* Mg6MnO8 (Fm-3m), -1% uniaxial strain along [001]: PET-OMat-S (machine-learned potential) energy relative to the unstrained cell 0.670 meV/atom, uniaxial stress, positive in tension -2.143 GPa
* Ca2Pd3GaAl4 (P-4m2): r²SCAN formation energy -0.70 eV/atom
* triclinic CsVOBrCl3 (P1): r²SCAN lowest optical phonon at the zone centre (negative if imaginary) 45.71 cm⁻¹
* monoclinic Ba2MgGa2P4 (C2/m), hydrogen interstitial defect: r2SCAN with HSE06 band edges (remark: further charges may be stable) transition level above valence band (+1/-1) 0.89 eV, transition level below conduction band (+1/-1) 0.03 eV
* (11-1) monoclinic CaYMnZrO6 surface (Cc): r²SCAN surface energy 1.27 J/m2
* SrAuZn2Si (Imm2): r²SCAN formation energy -0.43 eV/atom
* tetragonal Ag2MgSnTe4 (I-42m): r2SCAN+rVV10 bulk modulus 43 GPa
* orthorhombic Sc3CAs (Cmcm): r²SCAN (remark: metallic, and in good metals electrons carry most of the heat) bulk over shear modulus 1.46, longitudinal sound speed 6.97 km/s, transverse sound speed 4.17 km/s, mean sound speed 4.61 km/s, Debye temperature 531 K, minimum lattice thermal conductivity 1.3 W/(m K)
* tetragonal La2YGa2 (P4/mbm): r²SCAN field gradient Vzz (La) 11.4 ×10²¹ V/m², field gradient's asymmetry (La) 0.30, quadrupole coupling size (La) 57.0 MHz, highest NQR line (La) 12.1 MHz, field gradient Vzz (Y) 6.80 ×10²¹ V/m², field gradient's asymmetry (Y) 0.00
* BaZr2S4 (Cmcm): r²SCAN plasma frequency 1.81 eV, rms Fermi velocity 3.01 ×10⁵ m/s, resistivity times mean free path 51.7 ×10⁻¹⁶ Ω m², lowest plasma frequency 0.97 eV, highest plasma frequency 2.44 eV, resistivity times mean free path along best axis 32.6 ×10⁻¹⁶ Ω m²
* CaInGa2 (P4/mmm): r²SCAN reflectance (450 nm) 81 %, reflectance (550 nm) 82 %, reflectance (633 nm) 83 %, reflectance (650 nm) 83 %
* tetragonal BaMgIn3 (I-4m2): HSE06 calculated band gap 0.00 eV
* tetragonal Cs2SrI2Cl2 (I4/mmm): r2SCAN shifted to the HSE06 gap+SOC refractive index at 589 nm (across c) 1.74, refractive index at 589 nm (along c) 1.78
* trigonal LiTl2IrCl6 (P-3m1): r2SCAN+rVV10 field gradient Vzz (Li) 0.026 ×10²¹ V/m², field gradient's asymmetry (Li) 0.00, quadrupole coupling size (Li) 0.025 MHz, highest NQR line (Li) 0.013 MHz, field gradient Vzz (Tl) 2.61 ×10²¹ V/m², field gradient's asymmetry (Tl) 0.00
* cubic Ba2FeTaO6 (Fm-3m), at 600 K: r2SCAN+U median free path (heat carriers) 6.1 nm, median speed (heat carriers) 2.8 km/s, median lifetime (heat carriers) 3.1 ps
* Cu2BeGeS4 (I-42m): HSE06 calculated least direct gap 1.62 eV, calculated band gap with spin-orbit coupling 1.53 eV